Simulation summary

compound; space group; method; Fröhlich coupling constant αh; Fröhlich α for electrons
Fe1 Ga3; P42/mnm; r2SCAN meta-GGA; 0.60; 0.40
Ca1 In2 O4; Fd-3m; r2SCAN meta-GGA; 4.2; 1.3